cubic NbBaO₃, +1% biaxial strain in the (111) plane, other dimensions held | PBEsol+DMFT | electronic heat capacity coefficient γ 4.700 mJ/(mol K²)
Cu₉SrGe₄ (space group I4/mcm, No. 140) | r2SCAN meta-GGA | energy above hull 0.0 meV/atom | cohesive energy 3.91 eV/atom | states at Fermi level 0.18 per eV per atom | unenhanced Sommerfeld coefficient 5.9 mJ/(mol K²) | density 7.87 g/cm³